Crystal; Space group; Case; Method; Remark; Result
TiSn3O8; Immm; Sb on Sn's site, site 2b at 0 0.5 0.5; DFT-HSE06; further charges may be stable; emission width at 300 K (hole capture at charge 0) 0.64 eV
Sc2AgZn3; Fmmm, orthorhombic; -; DFT-r2SCAN; -; "mean Bader basin volume (Sc) 11.9 Å³; mean Bader basin volume (Ag) 23.8 Å³; mean Bader basin volume (Zn) 19.3 Å³"